{"compound": "KN4O2Re3", "space_group": "Amm2, No. 38", "system": "element: K", "method": "PBEsol, harmonic, at constant volume", "harmonic heat capacity at 298 K by PBEsol [J/(mol K)]": 174}